Simulation summary

compound  symmetry  case  functional  reduction limit against Li [V]  capacity for Li of the first step of reduction [mAh/g]
PdCuBa2O4  P2_1/m  metal: Li  r2SCAN  2.51  21